Computed values

[r2SCAN+rVV10] rubidium americium chloride RbAmCl6 (#12): nearest-neighbour Am–Cl distance = 2.52 Å, nearest-neighbour Rb–Cl distance = 3.53 Å
[r2SCAN] Zr2Rh3Ir3 intermetallic (#47): Ir–Ir nearest-neighbor distance = 2.78 Å, nearest-neighbour Zr–Rh distance = 2.78 Å, nearest-neighbour Rh–Ir distance = 2.79 Å
[r2SCAN] La8RuRhIr2 intermetallic (#10): nearest-neighbour La–Ru distance = 2.83 Å, nearest-neighbour La–Ir distance = 2.85 Å, nearest-neighbour La–Rh distance = 2.88 Å
[r2SCAN] Sc2Fe5AlB2 (P4/mbm): nearest-neighbour Fe–B distance = 2.13 Å, nearest-neighbour Sc–B distance = 2.49 Å, nearest-neighbour Fe–Al distance = 2.59 Å
[r2SCAN+rVV10] Cs2ZnI2Br2 (#40): nearest-neighbour Zn–Br distance = 2.41 Å, nearest-neighbour Zn–I distance = 2.61 Å, nearest-neighbour Cs–Br distance = 3.47 Å
[r2SCAN] francium rubidium tin oxide FrRbSnO3 (#15): nearest-neighbour Sn–O distance = 1.95 Å, nearest-neighbour Rb–O distance = 2.80 Å, nearest-neighbour Fr–O distance = 3.04 Å
[r2SCAN] Sc4SnSiN (#63): nearest-neighbour Sc–N distance = 2.15 Å, nearest-neighbour Sc–Sn distance = 2.90 Å, nearest-neighbour Sc–Si distance = 2.91 Å
[r2SCAN] Mg3Ir5Si2 (P4/mbm): nearest-neighbour Ir–Si distance = 2.32 Å, nearest-neighbour Mg–Ir distance = 2.65 Å, nearest-neighbour Mg–Si distance = 2.70 Å
[r2SCAN+rVV10] Al2SiTe6 (#15): nearest-neighbour Si–Te distance = 2.51 Å, nearest-neighbour Al–Te distance = 2.57 Å
[r2SCAN+rVV10] sodium silver zirconium chloride NaAgZrCl6 (#163): nearest-neighbour Zr–Cl distance = 2.48 Å, nearest-neighbour Ag–Cl distance = 2.73 Å, nearest-neighbour Na–Cl distance = 2.78 Å
[r2SCAN+rVV10] C14H20BN (#11): nearest-neighbour C–H distance = 1.08 Å, nearest-neighbour C–N distance = 1.34 Å, nearest-neighbour B–N distance = 1.62 Å
[r2SCAN+U] Bi2CdCoO6 (P1): nearest-neighbour Co–O distance = 2.08 Å, nearest-neighbour Bi–O distance = 2.11 Å, nearest-neighbour Cd–O distance = 2.22 Å